Formula, Space group, Theory, Remark, Total magnetic moment [μB per formula unit]
AgAlCr4S8, F-43m, HSE06, -, 0.00
Ti2Pd2Cu, "Cmcm, orthorhombic", r²SCAN, the magnetic order is undecided, 0.21
NbSeS, "R3m, rhombohedral", r2SCAN+rVV10, -, 0.00
Mn2FePd3, Cmmm, LAK, another spin order may be lower, 11.53